| formula | space group | functional | result |
|---|---|---|---|
| TaNbPt2Zn8 | C2/m | r2SCAN+SOC | unit-cell volume (24 atoms) 354.2 Å³; volume per atom 14.76 Å³ |
| La₂Ir | Pnnm, no. 58 | MACE-MPA-0 (machine-learned potential) | unit-cell volume (6 atoms) 201.4 Å³ |
| InGeI₃ | Cmcm, no. 63 | DFT-PBEsol | unit-cell volume (Z = 4) 688.0 Å³ |
| Al3GaNPAs2 | Cm | DFT-HSE06 | unit-cell volume 295.0 Å³; number of formula units Z 2 |
| CaPdIn | Pnma | DFT-r2SCAN | unit-cell volume (Z = 4) 271.6 Å³ |
| CTe3O | Cm | rev-vdW-DF2 | unit-cell volume (Z = 4) 445.0 Å³ |
| YPtBi | F4̄3m, no. 216 | PET-MAD-S 1.6+D3(BJ) (machine-learned potential) | unit-cell volume 295.1 Å³; number of atoms in the cell 12 |
| Ta₄VC₄ | I4/m, no. 87 | DFT-r2SCAN | unit-cell volume 212.1 Å³; number of formula units Z 2; volume per atom 11.78 Å³ |